Calculated properties

1. Cs2F4Zn in I4/mmm, no. 139: SCAN+rVV10 conventional cell volume 256.8 Å³, number of atoms in the cell 14